According to PBEsol, monoclinic Cd7Se2Te5 [C2/m, #12] has a unit cell volume (28 atoms) of 718.9 Å³ and a volume per atom of 25.67 Å³.
According to PET-OMAD-S (machine-learned potential), orthorhombic In4AlBAs6 [C222, #21] has a conventional cell volume (24 atoms) of 585.3 Å³.
According to PBEsol, hexagonal molybdenum mononitride [P63/mmc, #194] has a unit cell volume of 78.60 Å³ and a number of formula units Z of 4.
At the r²SCAN level, rhombohedral Y3Ni3Mg2N2 [R-3m, #166] shows a unit cell volume (hexagonal axes, Z = 6) of 1006 Å³ and a volume per atom of 16.77 Å³.